First-principles data

r²SCAN+rVV10 predicts that K$_{2}$C$_{7}$N$_{10}$ (P1) has a volume of the conventional unit cell of 232.2 Å³ and a number of formula units Z of 1.
PBEsol predicts that LiAlSe2 (lithium aluminum selenide) (Cm, No. 8) has a volume of the conventional unit cell of 182.3 Å³ and a number of atoms in the cell of 8.
r2SCAN gives Zr$_{32}$Au$_{14}$C$_{16}$PS (P2$_{1}$/m) a volume of the conventional unit cell (128 atoms) of 2156 Å³ and a volume per atom of 16.84 Å³.
r2SCAN predicts that In$_{3}$GaAl$_{2}$PN$_{5}$ (Cm) has a volume of the conventional unit cell (24 atoms) of 343.2 Å³.
revTPSS gives Ba$_{3}$MgTa$_{2}$O$_{9}$ (P$\bar{3}$m1) a volume of the conventional unit cell of 205.5 Å³, a number of atoms in the cell of 15 and a volume per atom of 13.70 Å³.
r²SCAN+rVV10 predicts that WVSSe$_{2}$Te (P3m1) has a volume of the conventional unit cell (12 atoms) of 253.7 Å³.
r2SCAN gives LaYIrO$_{5}$ (P2$_{1}$) a volume of the conventional unit cell of 397.1 Å³ and a number of formula units Z of 4.
MACE-MPA-0 (machine-learned potential) gives Y5Pd4In (P4/mmm) a volume of the conventional unit cell of 228.6 Å³ and a number of atoms in the cell of 10.
r2SCAN gives LaY$_{2}$Mn$_{4}$Sn$_{4}$ (Immm) a volume of the conventional unit cell (Z = 2) of 517.6 Å³ and a volume per atom of 23.53 Å³.
GFN1-xTB (tight binding) predicts that In$_{3}$GaP$_{4}$ (R3m) has a volume of the conventional unit cell (hexagonal axes) of 607.6 Å³ and a number of formula units Z of 3.
vdW-DF-C09 predicts that Tl$_{2}$MoO$_{6}$ (P$\bar{3}$1m) has a volume of the conventional unit cell of 117.0 Å³ and a number of formula units Z of 1.
PBE+D3(BJ) gives I-AuBr (I41/amd) a volume of the conventional unit cell of 448.4 Å³ and a number of atoms in the cell of 16.